DFT results

At the HSE level, a complex of an indium-on-tin substitution and hydrogen at an interstitial site in rutile SnO2 shows a binding energy (positive if bound) for Fermi energy at the valence band edge of 0.09 eV, a binding energy (positive if bound) for Fermi energy at mid-gap of 0.63 eV, a binding energy (positive if bound) for Fermi energy at the conduction band edge of 0.63 eV and a binding energy (positive if bound) for neutral pair from neutral constituents of 2.94 eV.